Computed values

MgO [Fm-3m], interstitial Zn / r²SCAN with HSE06 band edges (remark: further charges may be stable) / N_unpaired (q = +2): 0.00 / N_unpaired (q = +1): 1 / N_unpaired (q = 0): 0.00
Sr₂Hf₃O₈ [C2/m], Sr self-interstitial / r²SCAN with HSE06 band edges (remark: further charges may be stable) / N_unpaired (q = +2): 0.00 / N_unpaired (q = +1): 1
ordered Mg₀.₅Cd₀.₅Te [Cm], N incorporated on the Te sublattice, site 2a: 0.81 0 0.93 / r²SCAN+rVV10 with HSE06 band edges (remark: further charges may be stable) / N_unpaired (q = 0): 1 / N_unpaired (q = -1): 0.00
B3 BeSe, F incorporated on the Se sublattice / r²SCAN with HSE06 band edges / N_unpaired (q = +1): 0.00 / N_unpaired (q = 0): 1 / N_unpaired (q = -1): 0.00
BaGa2Se4 [Cccm], F on Se's site, site 8l at 0.24 0.91 0 / r²SCAN+rVV10 with HSE06 band edges / N_unpaired (q = +1): 0.00 / N_unpaired (q = 0): 1 / N_unpaired (q = -1): 0.00
Hg₂ZnTe₃ [Cc], Te antisite on the Zn site / r²SCAN+rVV10 with HSE06 band edges / N_unpaired (q = +2): 0.00 / N_unpaired (q = +1): 1 / N_unpaired (q = 0): 0.00
orthorhombic BaGeO₃, La incorporated on the Ba sublattice / r²SCAN with HSE06 band edges / N_unpaired (q = +1): 0.00 / N_unpaired (q = 0): 1 / N_unpaired (q = -1): 0.00
GaNbO₄ [C2/m], Ga antisite on the Nb site / r²SCAN with HSE06 band edges / N_unpaired (q = +1): 1 / N_unpaired (q = 0): 0.00 / N_unpaired (q = -1): 1 / N_unpaired (q = -2): 0.00
β-B₂O₃, C incorporated on the O sublattice, 8b site (0.21, 0.13, 0.35) / r²SCAN with HSE06 band edges (remark: further charges may be stable) / N_unpaired (q = +4): 0.00 / N_unpaired (q = 0): 0.00 / N_unpaired (q = -1): 1 / N_unpaired (q = -2): 0.00
Y2Si2O7 [P21/m], N on O's site, site 2e at 0.99 0.25 0.34 / r²SCAN with HSE06 band edges / N_unpaired (q = +1): 2 / N_unpaired (q = 0): 1 / N_unpaired (q = -1): 0.00
columbite-type MgV₂O₆, Mg self-interstitial / r²SCAN with HSE06 band edges (remark: further charges may be stable) / N_unpaired (q = +2): 0.00 / N_unpaired (q = +1): 1
MgB₂C₂ [Cmce], C-site vacancy, at (0, 0.08, 0.77), Wyckoff 8f / r²SCAN with HSE06 band edges (remark: further charges may be stable) / N_unpaired (q = +2): 0.00 / N_unpaired (q = +1): 1 / N_unpaired (q = 0): 0.00
In2AlAs3 [I-4m2], As on Al's site / r²SCAN+rVV10 with HSE06 band edges / N_unpaired (q = +2): 0.00 / N_unpaired (q = +1): 1 / N_unpaired (q = 0): 0.00
Ba₄TiN₄ [P-1], S incorporated on the N sublattice, atomic position 2i: 0.08, 0.64, 0.14 / r²SCAN with HSE06 band edges (remark: further charges may be stable) / N_unpaired (q = +1): 0.00 / N_unpaired (q = 0): 1
2H-BaNiO₃ [P6₃/mmc], Ba antisite on the Ni site / r²SCAN with HSE06 band edges / N_unpaired (q = -1): 1 / N_unpaired (q = -2): 0.00
NaCaSiO₃(OH) [P2₁], Al incorporated on the Si sublattice / r²SCAN with HSE06 band edges (remark: further charges may be stable) / N_unpaired (q = 0): 1 / N_unpaired (q = -1): 0.00
ZnInGaO₄ [R3m], Co incorporated on the Ga sublattice / r²SCAN with HSE06 band edges / N_unpaired (q = +2): 4 / N_unpaired (q = +1): 3 / N_unpaired (q = -1): 3
Sr₂CoTaO₆ [Fm-3m], F incorporated on the O sublattice / r²SCAN with HSE06 band edges / N_unpaired (q = +1): 0.00 / N_unpaired (q = 0): 1
CuPt-type In₀.₅Ga₀.₅P, In-site vacancy / r²SCAN with HSE06 band edges / N_unpaired (q = +1): 0.00 / N_unpaired (q = -1): 0.00 / N_unpaired (q = -2): 1 / N_unpaired (q = -3): 0.00
ordered CuGa₀.₅Al₀.₅SeS [C2], N incorporated on the S sublattice / r²SCAN with HSE06 band edges (remark: further charges may be stable) / N_unpaired (q = 0): 1 / N_unpaired (q = -1): 0.00
Rb2CuTaSe4 [Fddd], interstitial Se / r²SCAN+rVV10 with HSE06 band edges / N_unpaired (q = +1): 1 / N_unpaired (q = 0): 0.00 / N_unpaired (q = -1): 1 / N_unpaired (q = -2): 0.00
BaCu₆Ge₂S₈ [Pbcm], Cu antisite on the Ge site, 4c lattice site at (0.01, 0.25, 0) in reduced coordinates / r²SCAN with HSE06 band edges / N_unpaired (q = 0): 1 / N_unpaired (q = -1): 2 / N_unpaired (q = -2): 1 / N_unpaired (q = -3): 0.00
perovskite LaRhO₃, O-site vacancy, 8d site (0.2, 0.55, 0.7) / r²SCAN with HSE06 band edges (remark: further charges may be stable) / N_unpaired (q = 0): 0.00 / N_unpaired (q = -1): 1
ordered Mg₀.₂₅Cd₀.₇₅Se [P-43m], Se self-interstitial / r²SCAN+rVV10 with HSE06 band edges / N_unpaired (q = +2): 0.00 / N_unpaired (q = +1): 1 / N_unpaired (q = 0): 0.00